LDA gives zincblende SnC a unit cell volume (Z = 4) of 126.8 Å³.
r2SCAN predicts that Nb₆InSi in Pm3̄, no. 200 has a unit cell volume (Z = 1) of 141.1 Å³ and a volume per atom of 17.64 Å³.